First-principles data

Crystal  Space group  Functional  Result
orthorhombic Mg2TeO5  Cmcm  the study of doping limits (r2SCAN, against HSE06's band edges)  Fermi-level limit for hole doping, measured upward from the top of the valence band 1.47 eV; n-type doping limit below the conduction band minimum 0.28 eV
trigonal HgCeCsBr6  P312  r2SCAN+rVV10 shifted to the HSE06 gap  ordinary-ray index of refraction at a wavelength of 589 nm 1.75; index of refraction along c at a wavelength of 589 nm 1.73
C6H14F2MoN2O4  C2/c  r2SCAN+rVV10  energy spacing of the two uppermost valence bands 0.00 eV
triclinic potassium tetraborate  P-1  r²SCAN  stiffness coefficient c24 3.4 GPa; stiffness coefficient c25 7.2 GPa; stiffness coefficient c26 -0.7 GPa; stiffness coefficient c34 -13.2 GPa; stiffness coefficient c35 -10.4 GPa; stiffness coefficient c36 4.0 GPa